- tetradymite Bi$_2$Te$_2$S, n-type conduction: r2SCAN with spin–orbit coupling (remark: The undoped crystal's own electrons and holes change the coefficient by 10 μV/K or more up to 10¹⁸ per cm³ at 300 K, up to 10¹⁹ at 600 K and up to 10¹⁹ at 900 K, and the second set's often at heavier doping and lower temperature too. Those values hang on the gap, and on giving electrons and holes the same relaxation time. r2SCAN usually makes a gap too narrow. HSE06 gives these bands a gap of 0.18 eV) Seebeck coefficient S at room temperature and doping concentration 1e+18 cm⁻³ -270 uV/K, Seebeck coefficient S at room temperature and doping concentration 1e+19 cm⁻³ -120 uV/K, Seebeck coefficient S at room temperature and doping concentration 1e+20 cm⁻³ -44 uV/K
- HgInGaCl4 (C2/m): r2SCAN+rVV10 Ga 4s-band center vs. VBM (occupied states) -9.32 eV, occupation n_4p per Ga atom 1.5, occupation n_3p per Cl atom 5.4, Cl 3p-band center vs. VBM (occupied states) -3.05 eV
- orthorhombic CaAg$_3$Al$_2$ intermetallic (Cmmm, orthorhombic): r2SCAN meta-GGA (remark: metallic, and in good metals electrons carry most of the heat) electronic contribution to the thermal conductivity at room temperature (Wiedemann–Franz law) 63 W/(m·K), ratio of bulk to shear moduli (K/G) 1.93, P-wave velocity V$_P$ 4.77 km/s, transverse speed of sound 2.64 km/s, average sound velocity 2.94 km/s, Debye temp. 326 K, κ$_{min}$ 0.77 W/(m·K)
- hexagonal TiAl$_5$ intermetallic (P6$_3$22, hexagonal): r2SCAN meta-GGA density ρ 3.170 g/cc, average nearest-neighbor distance ⟨d$_{NN}$⟩ 2.807 Å, unit cell dimension a 4.928 Å, unit cell dimension c 9.106 Å, average distance from the Ti site to its 12 nearest neighbors 2.825 Å
- trigonal cesium zirconium oxide Cs$_4$Zr$_5$O$_{12}$(0001) surface (P$\bar{3}$m1, trigonal): r2SCAN+rVV10 surface ionization energy 4.04 eV
- orthorhombic TiGe2(010)/rhombohedral BaSnF6(11-20) interface: r2SCAN+rVV10 (remark: this method failed a lab check: work of separation) interface separation energy 0.34 J m⁻²
- orthorhombic Ga$_2$Te$_2$S (Imm2, orthorhombic): r2SCAN meta-GGA n (E ∥ a) 2.888, refractive index n$_b$ (E ∥ b) 2.876, n (E ∥ c) 2.690
- monoclinic C$_6$H$_5$O$_4$N$_3$ (P2$_1$/c, monoclinic): r2SCAN+rVV10 average volume per atom 9.6 A^3/atom